Crystal  Symmetry  Case  Method  Remark  Result
O3 Sc1 Y1  P63cm, No. 185  holes  HSE06 + spin-orbit coupling  -  (S²σ/τ)_max at T = 300 K 15 ×10¹⁰ W/(m K² s)
B3 Ge1  Imma, No. 74  conduction electrons  HSE06 + spin-orbit coupling  -  (S²σ/τ)_max at T = 300 K 9.7 ×10¹⁰ W/(m K² s); (S²σ/τ)_max at T = 600 K 21 ×10¹⁰ W/(m K² s); (S²σ/τ)_max at T = 900 K 31 ×10¹⁰ W/(m K² s)
tetradymite-type Bi2TeSe2  -  holes  r2SCAN + spin-orbit coupling  The undoped crystal's own electrons and holes change the coefficient by 10 μV/K or more up to 10¹⁹ per cm³ at 300 K, up to 10²⁰ at 600 K and up to 10²⁰ at 900 K, and the second set's often at heavier doping and lower temperature too. Those values, of which some even have their sign reversed, hang on the gap, and on giving electrons and holes the same relaxation time. r2SCAN usually makes a gap too narrow. HSE06 gives these bands a gap of 0.19 eV  (S²σ/τ)_max at T = 300 K 13 ×10¹⁰ W/(m K² s); (S²σ/τ)_max at T = 900 K 93 ×10¹⁰ W/(m K² s)
Bi1 In1  P4/nmm, No. 129  conduction electrons  HSE06 + spin-orbit coupling  -  (S²σ/τ)_max at T = 300 K 8.9 ×10¹⁰ W/(m K² s); (S²σ/τ)_max at T = 600 K 29 ×10¹⁰ W/(m K² s); (S²σ/τ)_max at T = 900 K 39 ×10¹⁰ W/(m K² s)
Mo1 N3 Y1  P21/m, No. 11  conduction electrons  HSE06 + spin-orbit coupling  -  (S²σ/τ)_max at T = 300 K 3.9 ×10¹⁰ W/(m K² s); (S²σ/τ)_max at T = 600 K 10 ×10¹⁰ W/(m K² s); (S²σ/τ)_max at T = 900 K 17 ×10¹⁰ W/(m K² s)
Ba2 Ga1 Ge1 N1  P21/m, No. 11  holes  r2SCAN + spin-orbit coupling  The undoped crystal's own electrons and holes change the coefficient by 10 μV/K or more up to 10¹⁹ per cm³ at 300 K, up to 10²⁰ at 600 K and up to 10²⁰ at 900 K, and the second set's often at heavier doping and lower temperature too. Those values hang on the gap, and on giving electrons and holes the same relaxation time. r2SCAN usually makes a gap too narrow. HSE06 gives these bands a gap of 0.37 eV  (S²σ/τ)_max at T = 300 K 14 ×10¹⁰ W/(m K² s); (S²σ/τ)_max at T = 600 K 25 ×10¹⁰ W/(m K² s); (S²σ/τ)_max at T = 900 K 34 ×10¹⁰ W/(m K² s)
CdAlAsSe  R3m  holes  HSE06 + spin-orbit coupling  -  maximum S²σ/τ at 300 K for abs(S) ≥ 100 μV/K 5.7 ×10¹⁰ W/(m K² s); maximum S²σ/τ at 600 K for abs(S) ≥ 100 μV/K 23 ×10¹⁰ W/(m K² s)
Zn2SnS4  I-42m  holes  HSE06 + spin-orbit coupling  -  (S²σ/τ)_max at T = 300 K 19 ×10¹⁰ W/(m K² s); (S²σ/τ)_max at T = 600 K 53 ×10¹⁰ W/(m K² s); (S²σ/τ)_max at T = 900 K 80 ×10¹⁰ W/(m K² s)
Ge1 Se2 Sr1  Pmc21, No. 26  holes  r2SCAN + spin-orbit coupling  The undoped crystal's own electrons and holes change the coefficient by 10 μV/K or more up to 10¹⁸ per cm³ at 900 K, and the second set's often at heavier doping and lower temperature too. Those values hang on the gap, and on giving electrons and holes the same relaxation time. r2SCAN usually makes a gap too narrow. HSE06 gives these bands a gap of 1.07 eV  (S²σ/τ)_max at T = 300 K 11 ×10¹⁰ W/(m K² s); (S²σ/τ)_max at T = 600 K 35 ×10¹⁰ W/(m K² s); (S²σ/τ)_max at T = 900 K 55 ×10¹⁰ W/(m K² s)
SrSiO3  Pm-3m  electrons  r2SCAN + spin-orbit coupling  -  (S²σ/τ)_max at T = 300 K 2.4 ×10¹⁰ W/(m K² s); (S²σ/τ)_max at T = 600 K 6.8 ×10¹⁰ W/(m K² s); (S²σ/τ)_max at T = 900 K 12 ×10¹⁰ W/(m K² s)
tetragonal ADA (NH6AsO4)  -  holes  r2SCAN + spin-orbit coupling  The holes are so heavy that they may hop rather than move in bands, which the calculation assumes  (S²σ/τ)_max at T = 300 K 11 ×10¹⁰ W/(m K² s); (S²σ/τ)_max at T = 600 K 9.9 ×10¹⁰ W/(m K² s); (S²σ/τ)_max at T = 900 K 8.7 ×10¹⁰ W/(m K² s)
Al1 H8 N4 Rb1  P4/n, No. 85  holes  HSE06 + spin-orbit coupling  The holes are so heavy that they may hop rather than move in bands, which the calculation assumes  (S²σ/τ)_max at T = 300 K 12 ×10¹⁰ W/(m K² s); (S²σ/τ)_max at T = 600 K 18 ×10¹⁰ W/(m K² s); (S²σ/τ)_max at T = 900 K 18 ×10¹⁰ W/(m K² s)